First-principles data

Formula	Symmetry	experiment	Functional	Remark	Result
amorphous 68GeO2–32TiO2 (mol%)	-	-	r²SCAN+rVV10	a learned potential made the glass	phonon contribution to the entropy at 300 K 2.27 k_B per atom; phonon zero-point energy 78.0 meV per atom
LaInTeO6	P-31c	-	r2SCAN meta-GGA	-	constant-volume heat capacity at 50 K 32.4 J/(mol K); constant-volume heat capacity at 100 K 74.7 J/(mol K); constant-volume heat capacity at 200 K 136.8 J/(mol K); constant-volume heat capacity at 298 K 171.9 J/(mol K); constant-volume heat capacity at 600 K 207.9 J/(mol K); constant-volume heat capacity at 1000 K 218.7 J/(mol K)
CrSiSe3	R-3	-	r²SCAN+rVV10	-	vibrational entropy at 50 K 14.0 J/(mol K); vibrational entropy at 100 K 48.0 J/(mol K); vibrational entropy at 200 K 107.5 J/(mol K); vibrational entropy at 298 K 150.5 J/(mol K); vibrational entropy at 600 K 232.5 J/(mol K); vibrational entropy at 1000 K 295.0 J/(mol K)
RuIn2	Fddd	-	DFT (PBEsol)	-	lowest zone-centre optic mode frequency (negative when imaginary) 42.83 1/cm; mean linear thermal expansivity at 300 K 12.39 10⁻⁶/K; heat-capacity-weighted average of the mode Grüneisen parameters at 300 K 2.194; Cp(300 K) 73.98 J/(mol K); entropy (298.15 K) 113.46 J/(mol K)
cubic SrCl2	-	linear thermal expansion coefficient = 24.2 10⁻⁶/K (300 K, smoothed values, cast specimen, fused quartz push-rod dilatometry), heat capacity = 18.07 cal/(mol K) (α, 298 K), standard entropy = 117.2 J/(mol K) (298 K)	DFT (PBEsol)	-	mean linear thermal expansivity at 300 K 22.84 10⁻⁶/K; heat-capacity-weighted average of the mode Grüneisen parameters at 300 K 1.817; Cp(300 K) 74.67 J/(mol K); entropy (298.15 K) 113.97 J/(mol K)
CuAgAuGa	F-43m	-	r2SCAN meta-GGA	-	E_above_hull 89 meV per atom; cohesive energy (E_coh) 3.29 eV per atom; N(EF) 0.26 per eV per atom; bare Sommerfeld coefficient 2.48 mJ/(mol K²); mass density 11.89 g/cc; SOC-corrected formation energy -0.046 eV per atom
Cu2HgSiTe2Se2	Fmm2	-	r²SCAN+rVV10	-	constant-volume heat capacity at 50 K 83.2 J/(mol K); constant-volume heat capacity at 100 K 139.2 J/(mol K); constant-volume heat capacity at 200 K 177.6 J/(mol K); constant-volume heat capacity at 298 K 188.8 J/(mol K); constant-volume heat capacity at 600 K 196.8 J/(mol K); constant-volume heat capacity at 1000 K 198.4 J/(mol K)
PaPuS4	P4/mmm	-	r2SCAN meta-GGA	-	E_above_hull 0.0 meV per atom; cohesive energy (E_coh) 5.55 eV per atom; N(EF) 0.13 per eV per atom; bare Sommerfeld coefficient 1.86 mJ/(mol K²); mass density 7.25 g/cc; SOC-corrected formation energy -1.974 eV per atom
LaFe4Al8	I4/mmm	-	r²SCAN, quasi-harmonic to first order, at constant pressure, with the electrons' part, if any	-	constant-pressure heat capacity Cp at 300 K computed with the r2SCAN functional 299 J/(mol K)
Ruddlesden-Popper SrLa2Al2O7	I4/mmm	-	r²SCAN, harmonic, at constant volume	-	lattice specific heat at 298 K in the harmonic approximation (r2SCAN) 233 J/(mol K)
LiPdGa	P-3m1	-	r2SCAN meta-GGA	-	E_above_hull 0.0 meV per atom; cohesive energy (E_coh) 3.46 eV per atom; N(EF) 0.29 per eV per atom; bare Sommerfeld coefficient 2.04 mJ/(mol K²); mass density 7.25 g/cc
Ti3Ir4Zn	Pmma	-	r2SCAN meta-GGA	-	E_above_hull 57 meV per atom; cohesive energy (E_coh) 6.32 eV per atom; N(EF) 0.76 per eV per atom; bare Sommerfeld coefficient 14.40 mJ/(mol K²); mass density 13.95 g/cc; SOC-corrected formation energy -0.809 eV per atom